Crystal  Space group  Functional  E_f (5 nm NP, from slabs relaxed by MLIP, not DFT) [eV per atom]
monoclinic CaNiSi₂O₆  C2/c  r²SCAN+U, with faces that a learned potential relaxed and DFT didn't  -2.770